Simulation summary

Mn2Rh2Sb (P-3m1, #164) by r2SCAN => unit cell volume 86.85 Å³, number of atoms in the cell 5, volume per atom 17.37 Å³
Y2TiSb3 (R-3m, #166) by PBE => volume of the unit cell (hexagonal axes) 492.7 Å³, number of formula units Z 3
Na3LaU2Te6 (C2/m, #12) by r²SCAN+rVV10 => cell volume (24 atoms) 800.4 Å³
MnGa2In6 (P-62m) by PBEsol (remark: doubtful: it relaxed to a cell whose proportions differ from the given one's by over 8%) => volume of the unit cell 195.5 Å³, number of atoms in the cell 9
MgCd3S2Se2 (Fmm2) by r2SCAN => volume of the unit cell 844.1 Å³, number of formula units Z 4, volume per atom 26.38 Å³
CsNaCrO4 (P63, #173) by r²SCAN+rVV10 => cell volume 271.5 Å³, number of atoms in the cell 14
Cu2CaGeSe4 (I-42m, #121) by SOGGA => unit cell volume (16 atoms) 369.4 Å³
LiCu3 (Pm-3m, #221) by vdW-DF2 => volume of the unit cell (4 atoms) 53.02 Å³